Computed values

## ZrSn2 (space group I41/amd, No. 141)
DFT-r2SCAN results
DOS near EF (about ±0.4 eV): 0.397 states/eV per atom